Calculated properties

Q: What does r²SCAN+D4 give for NbO2Cl (Pnma)?
A: The total spin moment is 0.00 μB/formula unit.

Q: What does DFT (PBE) give for PdFeCoNi (Pmmm) (remark: another spin order may be lower)?
A: The total spin moment is 5.61 μB/formula unit.